DFT results

r²SCAN gives the zinc gallium aluminum selenide ZnGaAlSe₄ (#82) an rms atomic displacement of zinc per Cartesian direction at 298 K of 0.112 Å, an rms atomic displacement of gallium per Cartesian direction at 298 K of 0.098 Å, an rms atomic displacement of aluminum per Cartesian direction at 298 K of 0.097 Å and an rms atomic displacement of selenium per Cartesian direction at 298 K of 0.097 Å.
r2SCAN+U gives the manganese iron gallium oxide MnFeGaO₄ (#74) an rms atomic displacement of manganese per Cartesian direction at 298 K of 0.073 Å, an rms atomic displacement of iron per Cartesian direction at 298 K of 0.069 Å, an rms atomic displacement of gallium per Cartesian direction at 298 K of 0.066 Å and an rms atomic displacement of oxygen per Cartesian direction at 298 K of 0.073 Å.
r2SCAN+U predicts that AgNiIrF6 (P-31c) has an rms atomic displacement of silver per Cartesian direction at 298 K of 0.120 Å, an rms atomic displacement of nickel per Cartesian direction at 298 K of 0.108 Å, an rms atomic displacement of iridium per Cartesian direction at 298 K of 0.099 Å and an rms atomic displacement of fluorine per Cartesian direction at 298 K of 0.135 Å.
r²SCAN gives the chromium tin sulfide Cr₄SnS₈ (#216) an rms atomic displacement of chromium per Cartesian direction at 298 K of 0.083 Å, an rms atomic displacement of tin per Cartesian direction at 298 K of 0.081 Å and an rms atomic displacement of sulfur per Cartesian direction at 298 K of 0.087 Å.
r2SCAN+rVV10 gives the strontium calcium telluride SrCaTe₂ (#123) an rms atomic displacement of strontium per Cartesian direction at 298 K of 0.104 Å, an rms atomic displacement of calcium per Cartesian direction at 298 K of 0.117 Å and an rms atomic displacement of tellurium per Cartesian direction at 298 K of 0.104 Å.
r²SCAN predicts that Lu2(CN2)3 (R-3c) has an rms atomic displacement of lutetium per Cartesian direction at 298 K of 0.086 Å, an rms atomic displacement of carbon per Cartesian direction at 298 K of 0.099 Å and an rms atomic displacement of nitrogen per Cartesian direction at 298 K of 0.115 Å.
r2SCAN+rVV10 gives Sb₄Te₃ (#166) an rms atomic displacement of antimony per Cartesian direction at 298 K of 0.127 Å and an rms atomic displacement of tellurium per Cartesian direction at 298 K of 0.114 Å.
r²SCAN gives Ba2Zr3O8 (C2/m) an rms atomic displacement of barium per Cartesian direction at 298 K of 0.088 Å, an rms atomic displacement of zirconium per Cartesian direction at 298 K of 0.075 Å and an rms atomic displacement of oxygen per Cartesian direction at 298 K of 0.090 Å.
r²SCAN gives the manganese vanadium selenide MnV₄Se₈ (#216) an rms atomic displacement of manganese per Cartesian direction at 298 K of 0.093 Å, an rms atomic displacement of vanadium per Cartesian direction at 298 K of 0.085 Å and an rms atomic displacement of selenium per Cartesian direction at 298 K of 0.089 Å.
r2SCAN+rVV10 predicts that the cobalt tantalum telluride CoTaTe₂ (#156) has an rms atomic displacement of cobalt per Cartesian direction at 298 K of 0.076 Å, an rms atomic displacement of tantalum per Cartesian direction at 298 K of 0.074 Å and an rms atomic displacement of tellurium per Cartesian direction at 298 K of 0.082 Å.
r²SCAN gives the rubidium bismuth fluoride RbBiF₆ (#148) an rms atomic displacement of rubidium per Cartesian direction at 298 K of 0.163 Å, an rms atomic displacement of bismuth per Cartesian direction at 298 K of 0.133 Å and an rms atomic displacement of fluorine per Cartesian direction at 298 K of 0.183 Å.
r²SCAN predicts that TiGe₂O₆ (#15) has an rms atomic displacement of titanium per Cartesian direction at 298 K of 0.072 Å, an rms atomic displacement of germanium per Cartesian direction at 298 K of 0.079 Å and an rms atomic displacement of oxygen per Cartesian direction at 298 K of 0.107 Å.
r2SCAN+rVV10 gives orthorhombic CsPbBr₃ an rms atomic displacement of cesium per Cartesian direction at 298 K of 0.163 Å, an rms atomic displacement of lead per Cartesian direction at 298 K of 0.149 Å and an rms atomic displacement of bromine per Cartesian direction at 298 K of 0.162 Å.
r2SCAN+rVV10 gives the potassium bismuth selenide K₂Bi₈Se₁₃ (#12) an rms atomic displacement of potassium per Cartesian direction at 298 K of 0.155 Å, an rms atomic displacement of bismuth per Cartesian direction at 298 K of 0.120 Å and an rms atomic displacement of selenium per Cartesian direction at 298 K of 0.111 Å.
r2SCAN+rVV10 predicts that chalcopyrite LiAlTe₂ has an rms atomic displacement of lithium per Cartesian direction at 298 K of 0.167 Å, an rms atomic displacement of aluminum per Cartesian direction at 298 K of 0.122 Å and an rms atomic displacement of tellurium per Cartesian direction at 298 K of 0.127 Å.
r2SCAN+rVV10 gives A7 P an rms atomic displacement of phosphorus per Cartesian direction at 298 K of 0.078 Å.
r²SCAN predicts that Pb₂UTeO₈ (#14) has an rms atomic displacement of lead per Cartesian direction at 298 K of 0.099 Å, an rms atomic displacement of uranium per Cartesian direction at 298 K of 0.065 Å, an rms atomic displacement of tellurium per Cartesian direction at 298 K of 0.066 Å and an rms atomic displacement of oxygen per Cartesian direction at 298 K of 0.098 Å.
r²SCAN predicts that the calcium gallium nitride Ca₃Ga₂N₄ (#15) has an rms atomic displacement of calcium per Cartesian direction at 298 K of 0.086 Å, an rms atomic displacement of gallium per Cartesian direction at 298 K of 0.066 Å and an rms atomic displacement of nitrogen per Cartesian direction at 298 K of 0.077 Å.
r2SCAN+U predicts that Fe2SiO4 (R-3) has an rms atomic displacement of iron per Cartesian direction at 298 K of 0.072 Å, an rms atomic displacement of silicon per Cartesian direction at 298 K of 0.061 Å and an rms atomic displacement of oxygen per Cartesian direction at 298 K of 0.076 Å.
r²SCAN gives hcp Al (P63/mmc) an rms atomic displacement of aluminum per Cartesian direction at 298 K of 0.097 Å.
r²SCAN predicts that the vanadium iron aluminum silicide VFe₄AlSi₂ (#166) has an rms atomic displacement of vanadium per Cartesian direction at 298 K of 0.052 Å, an rms atomic displacement of iron per Cartesian direction at 298 K of 0.050 Å, an rms atomic displacement of aluminum per Cartesian direction at 298 K of 0.056 Å and an rms atomic displacement of silicon per Cartesian direction at 298 K of 0.057 Å.
r²SCAN gives the Y-Au compound YAu₂ (#139) an rms atomic displacement of yttrium per Cartesian direction at 298 K of 0.080 Å and an rms atomic displacement of gold per Cartesian direction at 298 K of 0.098 Å.
r²SCAN gives the U-Co-Ga compound U₄CoGa₁₂ (#229) an rms atomic displacement of uranium per Cartesian direction at 298 K of 0.064 Å, an rms atomic displacement of cobalt per Cartesian direction at 298 K of 0.082 Å and an rms atomic displacement of gallium per Cartesian direction at 298 K of 0.084 Å.
r2SCAN+rVV10 predicts that K₃BAs₂ (#15) has an rms atomic displacement of potassium per Cartesian direction at 298 K of 0.175 Å, an rms atomic displacement of boron per Cartesian direction at 298 K of 0.136 Å and an rms atomic displacement of arsenic per Cartesian direction at 298 K of 0.159 Å.
r2SCAN+U predicts that FeInF6 (P-31c) has an rms atomic displacement of iron per Cartesian direction at 298 K of 0.086 Å, an rms atomic displacement of indium per Cartesian direction at 298 K of 0.086 Å and an rms atomic displacement of fluorine per Cartesian direction at 298 K of 0.118 Å.
r²SCAN predicts that beta-V₂N has an rms atomic displacement of vanadium per Cartesian direction at 298 K of 0.055 Å and an rms atomic displacement of nitrogen per Cartesian direction at 298 K of 0.057 Å.
r²SCAN gives YAgCr2O8 (I-4) an rms atomic displacement of silver per Cartesian direction at 298 K of 0.105 Å, an rms atomic displacement of yttrium per Cartesian direction at 298 K of 0.077 Å, an rms atomic displacement of chromium per Cartesian direction at 298 K of 0.075 Å and an rms atomic displacement of oxygen per Cartesian direction at 298 K of 0.098 Å.
r²SCAN predicts that wurtzite-derived BeSiN₂ has an rms atomic displacement of beryllium per Cartesian direction at 298 K of 0.065 Å, an rms atomic displacement of silicon per Cartesian direction at 298 K of 0.047 Å and an rms atomic displacement of nitrogen per Cartesian direction at 298 K of 0.053 Å.
r2SCAN+U gives Ca2MnTa2O8 (C2/c) an rms atomic displacement of calcium per Cartesian direction at 298 K of 0.102 Å, an rms atomic displacement of manganese per Cartesian direction at 298 K of 0.093 Å, an rms atomic displacement of tantalum per Cartesian direction at 298 K of 0.070 Å and an rms atomic displacement of oxygen per Cartesian direction at 298 K of 0.095 Å.
r²SCAN gives ScRu6P4 (P-6m2) an rms atomic displacement of scandium per Cartesian direction at 298 K of 0.089 Å, an rms atomic displacement of ruthenium per Cartesian direction at 298 K of 0.061 Å and an rms atomic displacement of phosphorus per Cartesian direction at 298 K of 0.062 Å.
r²SCAN gives the zirconium nitride Zr₄N (#64) an rms atomic displacement of zirconium per Cartesian direction at 298 K of 0.069 Å and an rms atomic displacement of nitrogen per Cartesian direction at 298 K of 0.070 Å.
r²SCAN gives Li₂C₂O₄ (#14) an rms atomic displacement of lithium per Cartesian direction at 298 K of 0.146 Å, an rms atomic displacement of carbon per Cartesian direction at 298 K of 0.099 Å and an rms atomic displacement of oxygen per Cartesian direction at 298 K of 0.123 Å.